Simulation summary

At the r²SCAN level, TlMn2S4 (thallium manganese sulfide) in P2/m, #10 shows a volume of 23 Å³ per atom.
According to r²SCAN, Hf4C3 (hafnium carbide) in R-3m, #166 has a permittivity at 633 nm (ε1) of 6.3 and a permittivity at 633 nm (ε2) of 15.
According to r²SCAN, In9Ga2Bi intermetallic in P4/mmm, #123 has a states at the Fermi level per eV per atom of its element (In 5s) of 0.13, a states at the Fermi level per eV per atom of its element (In 5p) of 0.29, a states at the Fermi level per eV per atom of its element (Ga 4s) of 0.11, a states at the Fermi level per eV per atom of its element (Ga 4p) of 0.36, a states at the Fermi level per eV per atom of its element (Bi 6s) of 0.052 and a states at the Fermi level per eV per atom of its element (Bi 6p) of 0.54.
At the r²SCAN level, Ca5YIn6 intermetallic in Immm, #71 shows an absorption of a small sphere in water (400 to 700 nm) of 19 μm²/μm³ and an absorption of a small sphere in water (700 to 1350 nm) of 6.8 μm²/μm³.